DFT results

* K<sub>2</sub>Ce(PO<sub>4</sub>)<sub>2</sub> [I4<sub>1</sub>/amd]: vdW-DF2 formation enthalpy -2.73 eV/atom
* Zr2Ta3Al [Cmmm]: AM05 (remark: doubtful: it includes the strain energy of another functional's geometry) formation enthalpy 0.02 eV/atom